Simulation summary

| Compound | Symmetry | Theory | Remark | Result |
|---|---|---|---|---|
| AcNiZn2 | Cmcm | DFT (r2SCAN) | - | conventional cell volume (16 atoms) 319.4 Å³ |
| Mn$_{3}$CoSi$_{4}$ (manganese cobalt silicide) | R3 | DFT (r2SCAN) | - | conventional cell volume (hexagonal axes) 275.8 Å³; number of formula units Z 3; volume per atom 11.49 Å³ |
| zinc selenide | - | SOGGA | - | conventional cell volume (8 atoms) 177.3 Å³ |
| SrCu$_{4}$P$_{2}$ (strontium copper phosphide) | R-3m | DFT-PBEsol | - | conventional cell volume (hexagonal axes, Z = 3) 319.4 Å³ |
| Rh-Cu compound RhCu$_{7}$ | P-6m2 | DFT (r2SCAN) | - | conventional cell volume 104.4 Å³; number of atoms in the cell 8; volume per atom 13.04 Å³ |
| SnCuO2 | P4mm | PBE+D3 | - | conventional cell volume (Z = 1) 63.83 Å³ |
| CaLa5In3 | P-62m | DFT (r2SCAN) | - | conventional cell volume 592.7 Å³; number of formula units Z 2; volume per atom 32.93 Å³ |
| La2BiSb | P4/mmm | r2SCAN+rVV10 | - | conventional cell volume 142.3 Å³; number of formula units Z 1; volume per atom 35.58 Å³ |
| Pb$_{4}$HgSe$_{3}$Te$_{2}$ | R3m | optB88-vdW | - | conventional cell volume (hexagonal axes, 30 atoms) 953.1 Å³ |
| MgNi$_{2}$Sb (magnesium nickel antimonide) | Immm | DFT-PBEsol | - | conventional cell volume (8 atoms) 113.1 Å³; volume per atom 14.14 Å³ |
| TaZrC (tantalum zirconium carbide) | P3m1 | PET-OMAD-S (machine-learned potential) | - | conventional cell volume (Z = 1) 45.04 Å³ |
| Sr$_{2}$ZrTiO$_{6}$ (strontium zirconium titanium oxide) | P4/mmm | DFT-PBEsol | - | conventional cell volume 129.7 Å³; number of formula units Z 1; volume per atom 12.97 Å³ |
| Na$_{18}$AuV$_{5}$Cl$_{36}$ (sodium gold vanadium chloride) | P2/m | hybrid DFT (HSE06) | - | conventional cell volume (60 atoms) 1709 Å³ |
| MgFeB3O7 | Cmme | PBE+U | - | conventional cell volume (48 atoms) 421.9 Å³ |
| AgCdGaTe$_{3}$ (silver cadmium gallium telluride) | I-42d | r2SCAN+rVV10 | - | conventional cell volume 1516 Å³; number of atoms in the cell 48 |
| C$_{2}$H$_{6}$Te$_{2}$ | C2/c | r2SCAN+rVV10 | - | conventional cell volume (40 atoms) 553.6 Å³ |
| Ta3Fe5B2 | P4/mbm | DFT-PBE | - | conventional cell volume (20 atoms) 228.8 Å³ |
| K$_{2}$ZnSb(SH)S$_{3}$ | P-1 | DFT (r2SCAN) | - | conventional cell volume 445.7 Å³; number of formula units Z 2; volume per atom 24.76 Å³ |
| HfTi$_{4}$N$_{5}$ (hafnium titanium nitride) | I4/mmm | DFT-PBEsol | - | conventional cell volume (20 atoms) 196.0 Å³ |
| NaFeIO$_{6}$ | P312 | DFT (r2SCAN) | - | conventional cell volume (Z = 1) 112.6 Å³ |
| Ti-Mn-Ga compound TiMn$_{2}$Ga | Fm-3m | DFT-PBEsol | doubtful | conventional cell volume 201.1 Å³; number of formula units Z 4; volume per atom 12.57 Å³ |
| GaAl$_{2}$Sb$_{3}$ (gallium aluminum antimonide) | I-4m2 | DFT-PBEsol | - | conventional cell volume (12 atoms) 349.3 Å³ |
| Ga2S2Te | Immm | DFT-PBEsol | - | conventional cell volume (10 atoms) 223.7 Å³ |
| AlGaBP3 | Pm | DFT-PBE | - | conventional cell volume (12 atoms) 210.5 Å³; volume per atom 17.54 Å³ |